DFT results

According to GGA-PBEsol, Ge2GaSbTe5 in Cm has a cell volume of 500.8 Å³ and a number of atoms in the cell of 18.

At the HSE06 level, Ba₄Hf₃PoO₁₂ in R3̄ shows a volume of the unit cell (hexagonal axes, 60 atoms) of 906.6 Å³.